Computed values

When TiFeN (space group P4/nmm) is calculated with DFT-PBEsol, the lowest zone-center optical phonon frequency (negative if imaginary) is 165.5 cm⁻¹.

We ran DFT-r2SCAN on Tl4Ba3O9 (space group R3) and found that its electron effective mass is 0.30 m_0.

When BaCo2Ga3Al6 (space group P6/mmm) is calculated with DFT-r2SCAN, the real relative permittivity (n² − k²) at 633 nm is -0.46 and the imaginary part of the dielectric function at 633 nm is 29.

When K2Al2Sb2O7 (space group P-3m1) is calculated with DFT-r2SCAN, the absolute value of the nuclear quadrupole coupling constant of aluminum is 2.04 MHz, the frequency of the uppermost Al NQR line is 0.611 MHz, the V_zz(Sb) is -34.6 ×10²¹ V/m², the EFG asymmetry parameter η at the Sb site is 0.00, the absolute value of the nuclear quadrupole coupling constant of antimony is 454 MHz and the frequency of the uppermost Sb NQR line is 136 MHz.

We ran r²SCAN with HSE06 band edges on a Bi dopant on a Ga site (Bi_Ga) in β-Ga2O3 (space group C2/m) (site 4i at 0.34 0 0.19, in the growth that favours it most) (remark: further charges may be stable) and found that its formation energy ΔE_f with the Fermi level at the center of the bandgap is 1.92 eV.

When Fr2AgGaF6 (space group Fm-3m) is calculated with DFT-r2SCAN, the energy offset between the first and second valence bands is 0.00 eV.

We ran r²SCAN + SOC on TiFeIrGe (space group F-43m) and found that its m_orb(Ir) for M ∥ a is 0.003 Bohr magnetons.

When Pd6PtAg (space group Fm-3m) is calculated with DFT-r2SCAN, the L* is 86, the a* value is 1 and the CIELAB chroma C* is 3.

When CaZrN2 (space group R-3m) is calculated with phonons at Γ and the response to a field (r²SCAN), the ε_s (AMSET input) is 77.7 and the effective polar optical phonon energy ħω_po is 72 meV.

We ran r²SCAN+rVV10 on the Sm2CuS(010) surface (space group Cmcm) and found that its specific surface energy is 0.95 J m-2.

We ran DFT-PBEsol on IrPd3 (space group Pm-3m) (remark: doubtful) and found that its Fermi velocity averaged over the Fermi surface is 3.226 10⁵ m/s.

When SnGeN2 (space group P63/mmc) is calculated with OFR2, the computed E_gap is 0.00 eV.